Calculated properties

formula & symmetry & theory & result \\
\hline
C2MoW & P63/mmc, No. 194 & PET-OMat-S (machine-learned potential) & cell volume 84.27 Å³; number of formula units Z 2; volume per atom 10.53 Å³ \\
Cl6Cs2Ru & Fm-3m, No. 225 & r²SCAN & cell volume (Z = 4) 1087 Å³; volume per atom 30.19 Å³ \\